Calculated properties

At the r2SCAN level, Pd2Be (I4/mmm) shows a unit-cell volume of 74.22 Å³ and a number of atoms in the cell of 6.

At the MACE-MPA-0 (machine-learned potential) level, CsSnI2Br perovskite (P4/mmm) shows a cell volume V (5 atoms) of 233.4 Å³.

At the PBEsol level, SrPdGa3 (Cmcm) shows a volume of the unit cell of 394.0 Å³ and a number of atoms in the cell of 20.

At the PBEsol level, ordered ZrIn₀.₅Ga₀.₅ (Cmmm, #65) shows a cell volume of 158.4 Å³ and a number of atoms in the cell of 8.

According to PBEsol, CrRbSe₂O₈ (P-3, #147) has a unit cell volume (12 atoms) of 182.9 Å³.

At the EAM (force field) level, Pd₃Co₃Fe₂ (Fmmm, #69) shows a conventional cell volume of 411.2 Å³ and a number of formula units Z of 4.

According to PBE+D3(BJ), ZrSn2PtSe8 (P2/m) has a unit cell volume (Z = 1) of 294.1 Å³ and a volume per atom of 24.51 Å³.

According to HSE06, AlNaSe₂ (I-42d, #122) has a conventional cell volume (Z = 4) of 424.8 Å³ and a volume per atom of 26.55 Å³.